Calculated properties

LaNiRhGa2 (P4/nmm, No. 129) by r²SCAN -> electrons per atom (filled shells, La 5d) 2.0, band centre from the Fermi level (filled shells, La 5d) -2.73 eV, electrons per atom (filled shells, La 4f) 0.2, band centre from the Fermi level (filled shells, La 4f) -1.80 eV, electrons per atom (filled shells, Ni 3d) 8.9, band centre from the Fermi level (filled shells, Ni 3d) -1.88 eV
BaMgH4 (Cmcm, No. 63), conduction electrons by HSE06 with spin–orbit coupling -> highest power factor over relaxation time (with a coefficient of at least 100 microvolt per K, 300 K) 8.0 ×10¹⁰ W/(m K² s)
Sr3CaCu4O8 (Pmmm) by r2SCAN+U -> volume 12.8 Å³/atom
Cs2ScAgBr6 (Fm-3m) by r²SCAN -> mean electron effective mass 0.53 m_e
(11-22)-oriented PbCdUO6 surface (P312, No. 149) by r²SCAN -> surface energy 0.77 J/m2
Y5RuAg4 (P4/mmm, No. 123) by r²SCAN -> calculated band gap 0.00 eV
AgPtF5 (C2/c) by r2SCAN with spin–orbit coupling (remark: The undoped crystal's own electrons and holes change the coefficient by 10 μV/K or more up to 10²⁰ per cm³ at 600 K and up to 10²¹ at 900 K, and the second set's often at heavier doping and lower temperature too. Those values, of which some even have their sign reversed, hang on the gap, and on giving electrons and holes the same relaxation time. r2SCAN usually makes a gap too narrow. HSE06 gives these bands a gap of 1.82 eV; The holes are so heavy that they may hop rather than move in bands, which the calculation assumes) -> undoped conductivity over relaxation time (300 K) 0.00026 ×10¹⁸ per Ω m s, undoped conductivity over relaxation time (600 K) 0.11 ×10¹⁸ per Ω m s, undoped conductivity over relaxation time (900 K) 0.93 ×10¹⁸ per Ω m s
C2H6ClCuSe (P21/c, No. 14) by HSE06 -> calculated least direct gap 4.13 eV, calculated band gap with spin-orbit coupling 4.09 eV
Li2PdPtH6 (R-3, No. 148) by r²SCAN -> interband ε2 (3 eV) 5.1, interband ε2 (5 eV) 3.6
InSe (C2/m, No. 12) by HSE06 -> electronic permittivity 7.44, refractive index 2.73, birefringence 0.414, reflectance below the gap 0.215, electronic polarisability 9.69 Å³ per formula unit; vs experimental value: InSe (phase not stated): electronic permittivity 4.9 (along c)
Hf2TiRh (P4/mmm) by r²SCAN -> bulk modulus 143 GPa
ScRhCu2 (I4/mmm, No. 139) by r²SCAN -> states at the Fermi level 0.27 per eV per atom
RbK2CuF6 (P21/c) by r²SCAN -> volume 16.9 Å³/atom
AlSBr (C2/m, No. 12) by r2SCAN+rVV10 -> distance to the next valence band 0.07 eV
NbS (P-6m2, No. 187) by SOGGA -> formation energy -1.13 eV/atom
HfTi2C (Cmmm, No. 65) by r²SCAN -> density 7.61 g/cm³, energy above competing phases 77 meV/atom, cohesive energy 6.34 eV/atom, states at Fermi level 0.72 per eV per atom
Nb4AlB (P4/mcc, No. 124) by PBEsol -> density of states within about 0.4 eV of the Fermi level 0.572 states/eV per atom, shear modulus (Hill average) 106.1 GPa, Young's modulus (Hill average) 268.9 GPa, elastic constant C11 285.0 GPa, elastic constant C12 156.2 GPa, elastic constant C13 130.3 GPa
La2CuGe3 (P-6m2, No. 187) by r2SCAN with the coupling to phonons -> Sommerfeld coefficient γ in r2SCAN, with any correction for spin-orbit coupling 9.97 mJ/(mol K²)
NbRu2Pt (P4/mmm, No. 123) by r²SCAN -> permittivity at 633 nm (ε1) 12, permittivity at 633 nm (ε2) 45
Y6ScS8 (Fm-3m, No. 225) by r²SCAN -> electrons per atom (filled shells, Y 4d) 2.1, electrons per atom (filled shells, Sc 3d) 1.7, electrons per atom (filled shells, S 3p) 4.7, band centre from the Fermi level (filled shells, S 3p) -5.13 eV
Ti2Cu2GeSiAs2 (P-4m2) by r²SCAN -> absorption of a small sphere in water (400 to 700 nm) 11 μm²/μm³, absorption of a small sphere in water (700 to 1350 nm) 4.4 μm²/μm³
Pt3In2 (P63/mmc, No. 194), conduction electrons by r2SCAN with spin–orbit coupling (remark: The undoped crystal's own electrons and holes change the coefficient by 10 μV/K or more up to 10²¹ per cm³ at 300 K, up to 10²¹ at 600 K and up to 10²¹ at 900 K, and the second set's often at heavier doping and lower temperature too. Those values, of which some even have their sign reversed, hang on the overlap, and on giving electrons and holes the same relaxation time) -> highest power factor over relaxation time (300 K) 4.6 ×10¹⁰ W/(m K² s), highest power factor over relaxation time (600 K) 9.7 ×10¹⁰ W/(m K² s), highest power factor over relaxation time (900 K) 12 ×10¹⁰ W/(m K² s)
Sc5CN4 (I4/m) by r²SCAN -> bulk modulus 201 GPa
Nb3SnO6 (P6322, No. 182) by MS-B86bl -> density of states within about 0.4 eV of the Fermi level 0.424 states/eV per atom
CdGe2Br6 (C2/m) by HSE06 (remark: doubtful: it includes the strain energy of another functional's geometry) -> formation energy -0.75 eV/atom
In2GaAs3 (I-4m2, No. 119), conduction electrons by HSE06 with spin–orbit coupling -> Seebeck coefficient at 900 K (doping 1e+18 per cm³) -228 μV/K, Seebeck coefficient at 900 K (doping 1e+19 per cm³) -106 μV/K
HfFeRhAl (F-43m, No. 216) by HSE06 -> sizes of the largest moments within atomic spheres (Fe) 1.00 μB
Co5Ni6Pt (Cmmm, No. 65) by r²SCAN -> resistivity times mean free path along worst axis 9.51 ×10⁻¹⁶ Ω m², spin polarisation of current 69 %
film of Cu3Au(111) on TiO2(110) (rutile structure) by r2SCAN+rVV10 -> spacing 1.82 Å
CaSc2 (P4/nmm, No. 129) by r²SCAN -> mean Bader basin volume (Ca) 22.8 Å³, mean Bader basin volume (Sc) 34.3 Å³
K2O2 (Cmce, No. 64) by r²SCAN -> energy above hull 0.0 meV/atom, cohesive energy 3.03 eV/atom, density 2.44 g/cm³; vs experimental value: density 2.4 g/cm³
YBi3V4O16 (C222, No. 21), conduction electrons by HSE06 with spin–orbit coupling -> Seebeck coefficient at 300 K (doping 1e+18 per cm³) -675 μV/K, Seebeck coefficient at 300 K (doping 1e+19 per cm³) -477 μV/K, Seebeck coefficient at 300 K (doping 1e+20 per cm³) -280 μV/K, Seebeck coefficient at 300 K (doping 1e+21 per cm³) -89 μV/K